Crystal, Space group, Case, Theory, Remark, Result
Fe2O5, "C2/m, no. 12", -, r²SCAN, not the ground state, net moment 0.87 μB per atom
Cs2Mg3S4, "Ibam, no. 72", -, r²SCAN+rVV10, -, theoretical band gap 3.96 eV
Lu2SnTe, "I-42d, no. 122", -, r²SCAN, -, energy of formation -0.56 eV per atom
zincblende MgSe, -, -, r²SCAN, -, highest zone-centre vibration of the computed cell 323.0 cm⁻¹
Y2MgPdO6, "P21/c, no. 14", -, r²SCAN, -, bulk over shear modulus 2.10; longitudinal sound speed 6.98 km/s; transverse sound speed 3.77 km/s; mean sound speed 4.20 km/s; Debye temperature 556 K; minimum lattice thermal conductivity 1.6 W/(m K)
TaPt4, "I4/m, no. 87", "(001) face, 11.7 Å thick film", PBEsol, -, work function 5.15 eV
m-ZrO2, -, carbon incorporated on the oxygen sublattice, PBE0, -, transition level above valence band (+3/-2) 3.34 eV
Ti3Ta4SiC4, P3m1, "neutral Si-on-C antisite (site 2 of 4), 48-atom cell", r²SCAN, -, mean outward shift of the defect site's first shell of neighbours 0.150 Å; largest shift of a host atom 0.160 Å
zinc-blende InP, -, defect pair of the indium vacancy and silicon incorporated on the indium sublattice, HSE06, Si_In–v_In(+1) can rearrange into a lower defect; the host may rearrange around Si_In–v_In(+1); Si_In–v_In can rearrange into a lower defect, transition level above valence band (+1/0) 0.16 eV; transition level below conduction band (+1/0) 1.19 eV
RbCdF2Br, P4mm, -, PBEsol, -, mean electronic relative permittivity 2.699; long-wavelength refractive index (mean over directions) 1.643; birefringence (extraordinary less ordinary index) 0.071
SnAsS3, R-3, -, LDA, -, theoretical smallest direct gap 0.843 eV
La2Ni7Al3, "P2/m, no. 10", -, r²SCAN, -, interband ε2 (0.5 eV) 99; interband ε2 (0.75 eV) 57; interband ε2 (1 eV) 39; interband ε2 (1.25 eV) 30; interband ε2 (1.5 eV) 23; interband ε2 (2 eV) 16
Rb2PuI2Br4, "C2/m, no. 12", -, r²SCAN+rVV10, -, energy of formation -1.70 eV per atom
Li2BaGeSe3S, "Cm, no. 8", -, r²SCAN+rVV10, -, energy of formation -1.37 eV per atom
Zr6C5, "C2/c, no. 15", -, r²SCAN, -, unscreened plasma energy of free electrons 3.19 eV; least unscreened plasma energy over polarisations 2.72 eV; lowest plasmon 19.61 eV; sunlight absorbed by an opaque piece 53 %; daylight through a 10 nm film 30 %; width of hyperbolic range 0.00 eV
Nb10Ge7, "P-3m1, no. 164", -, r²SCAN, -, energy of formation -0.52 eV per atom